DFT results

According to r2SCAN+rVV10, PbMgSnBr6 (space group P42nm) has a nearest neighbours (Mg–Br) of 2.68 Å, a nearest neighbours (Sn–Br) of 2.94 Å and a nearest neighbours (Pb–Br) of 3.00 Å. According to r²SCAN, Ca$_{2}$AuGe (space group P4/mmm) has a nearest neighbours (Ca–Au) of 3.13 Å and a nearest neighbours (Ca–Ge) of 3.13 Å. At the r²SCAN level, orthorhombic Li₃AlBi₂ (space group #72) shows a nearest neighbours (Al–Bi) of 2.80 Å and a nearest neighbours (Li–Bi) of 2.88 Å. According to r2SCAN+U+rVV10, TlFeBr$_{3}$ (space group Pnma) has a nearest neighbours (Fe–Br) of 2.53 Å and a nearest neighbours (Tl–Br) of 3.33 Å. At the r2SCAN+rVV10 level, Y$_{3}$InTe (space group P2$_{1}$/m) shows a nearest neighbours (Y–In) of 3.07 Å and a nearest neighbours (Y–Te) of 3.10 Å. According to r²SCAN, La$_{2}$Pd$_{4}$Sb$_{3}$P (space group P-4m2) has a nearest neighbours (Pd–P) of 2.57 Å, a nearest neighbours (Pd–Sb) of 2.57 Å and a nearest neighbours (La–Sb) of 3.39 Å. At the r²SCAN level, Fe$_{2}$Ni$_{3}$Ir (space group P2$_{1}$/m) shows a nearest neighbours (Fe–Ni) of 2.42 Å and a nearest neighbours (Fe–Ir) of 2.54 Å. According to r2SCAN+rVV10, C$_{3}$H$_{4}$KN$_{7}$O (space group P2$_{1}$) has a nearest neighbours (O–H) of 0.98 Å, a nearest neighbours (N–H) of 1.05 Å, a nearest neighbours (C–H) of 1.08 Å, a nearest neighbours (N–N) of 1.31 Å, a nearest neighbours (C–N) of 1.33 Å and a nearest neighbours (K–O) of 2.67 Å. According to r2SCAN+U, Cs$_{2}$GeVF$_{6}$ (space group Fm-3m) has a nearest neighbours (V–F) of 2.12 Å, a nearest neighbours (Ge–F) of 2.27 Å and a nearest neighbours (Cs–F) of 3.10 Å. At the r²SCAN level, Na$_{4}$P$_{3}$ (space group Cmcm) shows a nearest neighbours (P–P) of 2.17 Å and a nearest neighbours (Na–P) of 2.91 Å. At the r2SCAN+U level, delafossite AgCoO$_{2}$ (space group R-3m) shows a nearest neighbours (Co–O) of 1.91 Å and a nearest neighbours (Ag–O) of 2.10 Å. According to r²SCAN, Ca$_{3}$Pd$_{8}$Ga (space group R3m) has a nearest neighbours (Pd–Pd) of 2.66 Å, a nearest neighbours (Pd–Ga) of 2.68 Å and a nearest neighbours (Ca–Pd) of 2.99 Å. According to r²SCAN, rhombohedral RbMo₆Se₇ (space group #148) has a nearest neighbours (Mo–Se) of 2.52 Å and a nearest neighbours (Rb–Se) of 3.56 Å. At the r²SCAN level, Rb$_{3}$CuF$_{6}$ (space group I4/m) shows a nearest neighbours (Cu–F) of 1.89 Å and a nearest neighbours (Rb–F) of 2.65 Å. According to r²SCAN, LiRaGaF$_{6}$ (space group P312) has a nearest neighbours (Ga–F) of 1.90 Å, a nearest neighbours (Li–F) of 2.03 Å and a nearest neighbours (Ra–F) of 2.69 Å. According to r²SCAN, Ca3IrAg (space group Fmmm) has a nearest neighbours (Ag–Ag) of 2.65 Å and a nearest neighbours (Ca–Ir) of 2.86 Å. According to r2SCAN+rVV10, C$_{19}$H$_{14}$ClCuN$_{3}$O (space group P-1) has a nearest neighbours (Cu–Cl) of 2.26 Å. At the r²SCAN level, LaZr$_{2}$Cu (space group P4mm) shows a nearest neighbours (Zr–Cu) of 2.77 Å, a nearest neighbours (Zr–Zr) of 3.12 Å and a nearest neighbours (La–Cu) of 3.22 Å. At the r²SCAN level, MgIrZnSi (space group P6$_{3}$mc) shows a nearest neighbours (Ir–Si) of 2.37 Å and a nearest neighbours (Mg–Zn) of 2.71 Å. According to r²SCAN, NbPd2 (space group I4/mmm) has a nearest neighbours (Nb–Pd) of 2.75 Å. At the r²SCAN level, SrNi$_{2}$Cu$_{3}$ (space group Cmcm) shows a nearest neighbours (Ni–Cu) of 2.41 Å and a nearest neighbours (Sr–Cu) of 3.00 Å. According to r²SCAN, TlSrInF6 (space group Imma) has a nearest neighbours (In–F) of 2.05 Å, a nearest neighbours (Sr–F) of 2.38 Å and a nearest neighbours (Tl–F) of 2.81 Å. According to r2SCAN+U, KNpCl$_{5}$ (space group C2/c) has a nearest neighbours (Np–Cl) of 2.55 Å and a nearest neighbours (K–Cl) of 3.14 Å. According to r²SCAN, Sr2Pt3Al9 (space group C2/c) has a nearest neighbours (Pt–Al) of 2.62 Å and a nearest neighbours (Sr–Al) of 3.10 Å.